Simulation summary

When monoclinic C₂H₆Te₂ (space group C2/c) is calculated with r²SCAN+rVV10 shifted to the HSE06 gap, the calculated E_onset − Eg is 0.01 eV, the energy at which direct absorption first reaches 10 per micrometre is 2.21 eV, the α_direct at λ = 589 nm is 0.00 per μm and the maximum theoretical PV efficiency for a 0.5-micrometer-thick absorber (direct absorption only) is 20.2 %.
When monoclinic C₄H₅GdN₂O₇S (space group P2₁/c) is calculated with r²SCAN+rVV10, the magnetic polarization J is 0.39 T.
When MnSiO3 (space group C2/c) is calculated with GW (G0W0 from r²SCAN), the calculated min. direct gap is 5.05 eV, the calculated band-gap energy (incl. SOC) is 4.93 eV, the quasiparticle weight at the valence band maximum is 0.77 and the renormalisation factor Z at the conduction-band minimum is 0.84.
When VZnAlGa (space group Pmm2) (4 + 4 superlattice) is calculated with vdW-DF (remark: doubtful: it includes the strain energy of another functional's geometry), the formation enthalpy is -0.06 eV per atom.